Calculated properties

r2SCAN+rVV10 run on NaInSnSe₄ [I-4, no. 82] finished: magnetization M = 0.00 μB/atom
r2SCAN run on LiBC₃ [Pmma, no. 51] finished: magnetization M = 0.00 μB/atom
r2SCAN+D3 run on rhombohedral SbI₃ finished: magnetization M = 0.00 μB/atom
HSE06 run on RaBa₂Th₃O₉ [P-3m1, no. 164] finished: magnetization M = 0.00 μB/atom